Simulation summary

| Compound | Space group | Method | Remark | Result |
|---|---|---|---|---|
| LaAlSe3 | No. 167 | MS1 | - | cell volume V (hexagonal axes, Z = 6) 721.5 Å³ |
| Ba3NiO4 | No. 161 | DFT (r2SCAN) | - | cell volume V (hexagonal axes, Z = 6) 887.0 Å³ |
| Nb10FeCo | No. 139 | DFT (r2SCAN) | - | cell volume V (Z = 2) 405.2 Å³ |
| VMoN2 | P4/mmm | MACE-MPA-0 (machine-learned potential) | - | cell volume V 37.65 Å³; number of atoms in the cell 4 |
| C2H16B9N | No. 4 | r2SCAN+rVV10 | - | cell volume V (Z = 2) 477.7 Å³; volume per atom 8.530 Å³ |
| YAlF6 | No. 225 | r2SCAN+D3(BJ) | - | cell volume V (Z = 4) 500.1 Å³ |
| W3ReSSe7 | No. 156 | GFN1-xTB (tight binding) | doubtful: it relaxed to a cell whose proportions differ from the given one's by over 8% | cell volume V (12 atoms) 223.9 Å³ |
| ordered AlSb0.25As0.75 | No. 156 | GFN1-xTB (tight binding) | - | cell volume V 180.3 Å³; number of atoms in the cell 8; volume per atom 22.53 Å³ |
| ferroelectric NaNO2 | - | PET-OMat-S+D3(BJ) (machine-learned potential) | - | cell volume V (Z = 2) 105.4 Å³; volume per atom 13.18 Å³ |
| Sr2GdRuO6 | C2/m | DFT (r2SCAN) | - | cell volume V 279.0 Å³; number of atoms in the cell 20 |
| Heusler Rh2MnSn | No. 225 | revPBE+D3 | - | cell volume V (Z = 4) 237.3 Å³ |
| Ba3B6SnGeO16 | No. 1 | MACE-MPA-0 (machine-learned potential) | - | cell volume V 344.7 Å³; number of formula units Z 1; volume per atom 12.77 Å³ |